Formula & Symmetry & Theory & Result \\
\hline
ordered Hf$_{0.5}$Ti$_{0.5}$Si$_{2}$ & Amm2 & r2SCAN & unscreened plasma energy of the conduction electrons 2.91 eV; lowest unscreened intraband plasma energy over electric-field directions 1.99 eV; lowest plasmon frequency 19.02 eV; solar absorptivity of the opaque material 46 %; fraction of daylight transmitted by a 10-nm-thick film 18 %; bandwidth of hyperbolic dispersion 0.00 eV \\
NbMnNiIr & Pmmm & r2SCAN & unscreened plasma energy of the conduction electrons 4.65 eV; lowest unscreened intraband plasma energy over electric-field directions 4.04 eV; lowest plasmon frequency 15.09 eV; solar absorptivity of the opaque material 39 %; fraction of daylight transmitted by a 10-nm-thick film 10 %; bandwidth of hyperbolic dispersion 0.00 eV \\
La2Ni5Cu5 & Pmmm & r2SCAN & unscreened plasma energy of the conduction electrons 3.87 eV; lowest unscreened intraband plasma energy over electric-field directions 3.09 eV; lowest plasmon frequency 8.67 eV; −ε$_{1}$/ε$_{2}$ at 633 nm 0.32; solar absorptivity of the opaque material 38 %; fraction of daylight transmitted by a 10-nm-thick film 24 % \\
Ta$_{3}$TiSc$_{3}$N$_{8}$ & R$\bar{3}$m & r2SCAN & unscreened plasma energy of the conduction electrons 4.83 eV; lowest unscreened intraband plasma energy over electric-field directions 4.00 eV; lowest plasmon frequency 2.12 eV; width of the transparent region above the plasmon frequency 0.00 eV; −ε$_{1}$/ε$_{2}$ at 633 nm 0.68; solar absorptivity of the opaque material 47 % \\
HfTi4Ir5 & P4/mmm & r2SCAN & unscreened plasma energy of the conduction electrons 4.71 eV; lowest unscreened intraband plasma energy over electric-field directions 4.64 eV; lowest plasmon frequency 13.22 eV; solar absorptivity of the opaque material 43 %; fraction of daylight transmitted by a 10-nm-thick film 14 %; bandwidth of hyperbolic dispersion 0.00 eV \\
InIrRhHf & F$\bar{4}$3m & r2SCAN & unscreened plasma energy of the conduction electrons 4.49 eV; lowest plasmon frequency 14.27 eV; solar absorptivity of the opaque material 50 %; fraction of daylight transmitted by a 10-nm-thick film 34 %; mean imaginary dielectric constant ε₂ due to interband transitions at wavelengths of 800 to 2500 nm 22 \\
Sc2Rh3In & P-3m1 & r2SCAN & unscreened plasma energy of the conduction electrons 2.21 eV; lowest unscreened intraband plasma energy over electric-field directions 2.15 eV; lowest plasmon frequency 12.60 eV; −ε$_{1}$/ε$_{2}$ at 633 nm 0.23; solar absorptivity of the opaque material 44 %; fraction of daylight transmitted by a 10-nm-thick film 37 % \\
Al$_{2}$Ru$_{3}$Mn & Cmmm & r2SCAN & unscreened plasma energy of the conduction electrons 4.62 eV; lowest unscreened intraband plasma energy over electric-field directions 3.53 eV; lowest plasmon frequency 20.08 eV; solar absorptivity of the opaque material 41 %; fraction of daylight transmitted by a 10-nm-thick film 29 %; bandwidth of hyperbolic dispersion 0.00 eV \\
HgSc3O & Pm-3m, No. 221 & r2SCAN & unscreened plasma energy of the conduction electrons 2.98 eV; lowest plasmon frequency 13.42 eV; solar absorptivity of the opaque material 49 %; fraction of daylight transmitted by a 10-nm-thick film 20 %; mean imaginary dielectric constant ε₂ due to interband transitions at wavelengths of 800 to 2500 nm 12 \\
La2Cu4ZnSi3 & P-4m2 & r2SCAN & unscreened plasma energy of the conduction electrons 4.52 eV; lowest unscreened intraband plasma energy over electric-field directions 3.85 eV; lowest plasmon frequency 14.38 eV; solar absorptivity of the opaque material 43 %; fraction of daylight transmitted by a 10-nm-thick film 32 %; bandwidth of hyperbolic dispersion 0.00 eV \\
In$_{2}$MgCuTe$_{4}$ & I$\bar{4}$2m & r2SCAN+rVV10 & unscreened plasma energy of the conduction electrons 2.82 eV; lowest unscreened intraband plasma energy over electric-field directions 2.45 eV; lowest plasmon frequency 0.98 eV; width of the transparent region above the plasmon frequency 0.15 eV; solar absorptivity of the opaque material 71 %; fraction of daylight transmitted by a 10-nm-thick film 56 % \\
Pt$_{7}$Ge$_{2}$Sb & I4/mmm & r2SCAN & unscreened plasma energy of the conduction electrons 3.89 eV; lowest unscreened intraband plasma energy over electric-field directions 3.00 eV; lowest plasmon frequency 17.25 eV; −ε$_{1}$/ε$_{2}$ at 633 nm 0.30; solar absorptivity of the opaque material 38 %; fraction of daylight transmitted by a 10-nm-thick film 22 % \\
BiPd$_{4}$BaP$_{2}$ & P4/mmm & r2SCAN & unscreened plasma energy of the conduction electrons 4.45 eV; lowest unscreened intraband plasma energy over electric-field directions 1.80 eV; lowest plasmon frequency 11.77 eV; −ε$_{1}$/ε$_{2}$ at 633 nm 0.73; solar absorptivity of the opaque material 42 %; fraction of daylight transmitted by a 10-nm-thick film 42 % \\
Ca5Ag5Zn2 & C2/m & r2SCAN & unscreened plasma energy of the conduction electrons 4.09 eV; lowest unscreened intraband plasma energy over electric-field directions 3.44 eV; lowest plasmon frequency 4.16 eV; width of the transparent region above the plasmon frequency 0.00 eV; −ε$_{1}$/ε$_{2}$ at 633 nm 1.3; solar absorptivity of the opaque material 25 % \\
ZnAuSr & C2/m & r2SCAN & unscreened plasma energy of the conduction electrons 4.44 eV; lowest unscreened intraband plasma energy over electric-field directions 3.25 eV; lowest plasmon frequency 8.43 eV; −ε$_{1}$/ε$_{2}$ at 633 nm 0.21; solar absorptivity of the opaque material 36 %; fraction of daylight transmitted by a 10-nm-thick film 28 % \\
Co4N & Pm-3m & r2SCAN & unscreened plasma energy of the conduction electrons 3.64 eV; lowest plasmon frequency 12.83 eV; −ε$_{1}$/ε$_{2}$ at 633 nm 0.17; solar absorptivity of the opaque material 44 %; fraction of daylight transmitted by a 10-nm-thick film 32 %; mean imaginary dielectric constant ε₂ due to interband transitions at wavelengths of 800 to 2500 nm 33 \\